Computed values

Q: What does PET-OMat-S (machine-learned potential) give for the zirconium molybdenum ruthenium silicide Zr₃MoRu₂Si₃ (No. 38)?
A: The unit cell volume (Z = 2) is 293.0 Å³.

Q: What does DFT-PBE give for Li2FeP2S6 (P312)?
A: The unit cell volume is 210.8 Å³ and the number of atoms in the cell is 11.

Task: estimate the DFT-HSE06 result for MgTe (magnesium telluride) (No. 136).
Answer: unit-cell volume 281.3 Å³ and number of atoms in the cell 8

Q: What does SevenNet-l3i5 (machine-learned potential) give for intermetallic TaMoIn₆ (No. 123)?
A: The cell volume V (8 atoms) is 165.3 Å³.

Task: estimate the DFT-PBEsol result for the cobalt iron oxide CoFeO₃ (No. 161).
Answer: conventional cell volume (hexagonal axes) 265.6 Å³ and number of atoms in the cell 30

Task: estimate the DFT-PBEsol result for Hf₂GeSiO₈ (No. 82).
Answer: volume of the conventional unit cell 239.3 Å³ and number of formula units Z 2

Task: estimate the r2SCAN+U+rVV10 result for the cesium yttrium manganese bromide CsYMnBr₆ (No. 149).
Answer: unit cell volume 347.6 Å³, number of atoms in the cell 9 and volume per atom 38.62 Å³

Task: estimate the r2SCAN+D3 result for the sodium indium telluride NaInTe₂ (No. 140).
Answer: unit cell volume (16 atoms) 491.2 Å³ and volume per atom 30.70 Å³

Task: estimate the DFT-r2SCAN result for intermetallic FeRh₃Zn₂ (No. 164).
Answer: unit-cell volume 79.68 Å³ and number of formula units Z 1

Task: estimate the BEEF-vdW result for Ca3SiO (Imma).
Answer: cell volume V 425.8 Å³, number of atoms in the cell 20 and volume per atom 21.29 Å³

Task: estimate the DFT-HSE06 result for TaWMoSi6 (Fmm2).
Answer: conventional cell volume 492.5 Å³ and number of atoms in the cell 36

Q: What does r2SCAN+D3(BJ) give for the hafnium zirconium sulfide Hf₃ZrS₈ (No. 8)?
A: The unit cell volume is 541.7 Å³, the number of atoms in the cell is 24 and the volume per atom is 22.57 Å³.

Task: estimate the DFT-r2SCAN result for Mg2GaCr3S8 (R-3m).
Answer: unit-cell volume (hexagonal axes) 798.0 Å³, number of atoms in the cell 42 and volume per atom 19.00 Å³

Q: What does DFT-HSE06 give for Ca₅(BO₃)₃F (No. 8)?
A: The unit cell volume is 455.8 Å³, the number of atoms in the cell is 36 and the volume per atom is 12.66 Å³.

Task: estimate the DFT-r2SCAN result for wurtz-stannite Li₂CdSnS₄.
Answer: cell volume V 365.4 Å³ and number of atoms in the cell 16

Task: estimate the r2SCANh result for MgV₂O₆ (magnesium metavanadate) (No. 12).
Answer: volume of the unit cell 230.0 Å³ and number of formula units Z 2

Task: estimate the DFT-PBEsol result for the vanadium cadmium carbide V₁₆Cd₈C₁₁ (No. 166).
Answer: cell volume (hexagonal axes, Z = 3) 1262 Å³

Task: estimate the r2SCAN+rVV10 result for 4H-gold (No. 194).
Answer: unit cell volume (4 atoms) 69.00 Å³

Task: estimate the DFT-HSE06 result for intermetallic TiPd₂Zn (No. 139).
Answer: unit cell volume (Z = 2) 116.6 Å³

Task: estimate the DFT-PBE result for the scandium magnesium germanide ScMgGe (No. 194).
Answer: cell volume V (Z = 2) 115.4 Å³ and volume per atom 19.23 Å³

Task: estimate the MACE-MPA-0 (machine-learned potential) result for TaAs (tantalum arsenide) (No. 109).
Answer: unit cell volume 139.6 Å³ and number of formula units Z 4

Q: What does DFT-HSE06 give for intermetallic ScCu₂Ga₃ (No. 191)?
A: The unit cell volume (Z = 1) is 94.03 Å³.

Task: estimate the DFT-PBEsol result for InGaNSb (No. 156).
Answer: unit-cell volume (4 atoms) 85.68 Å³

Task: estimate the DFT-r2SCAN result for intermetallic Y₂Ga₇ (No. 164).
Answer: unit-cell volume (9 atoms) 170.0 Å³ and volume per atom 18.89 Å³